rhombohedral LiNbS₃ in R3̄
functional: PBEsol
volume of the conventional unit cell (hexagonal axes, Z = 6): 569.6 Å³

hexagonal ZrNb₂ in P6̄m2
functional: PET-OMAD-S (machine-learned potential)
volume of the conventional unit cell: 56.76 Å³
number of formula units Z: 1